DFT results

Q: What does r2SCAN+D3(BJ) give for 2H-TaSe2 (P6_3/mmc, #194) (uniaxially strained by -0.8% along [1-100]) (remark: without LO-TO splitting)?
A: The highest-frequency Γ mode without LO–TO splitting is 269 cm⁻¹.

Task: estimate the r2SCAN result for tetragonal Nb4NiSn2 (I4/mcm, #140).
Answer: weighted surface energy of the Wulff shape 1.58 J m-2, surface area fraction of the dominant form on the equilibrium crystal shape 49.1 %, flatness of the crystal's equilibrium form 1, elongation of the Wulff shape 1.34, sphericity Ψ of the equilibrium particle shape 0.92 and formation energy E_f of 5 nm NPs 0.105 eV/atom

Q: What does PBEsol give for orthorhombic In3AsS2 (Immm, #71) (with the lattice vectors of Sc3AsS2)?
A: The lowest ω_opt(Γ) (< 0 if imaginary) is 67.61 cm⁻¹.

Q: What does revM11 give for monoclinic Rb2Al2As2O (C2/m, #12)?
A: The calculated lowest direct band-gap energy E_dir is 6.716 eV and the median of the energy distribution of optical transitions is 10.50 eV.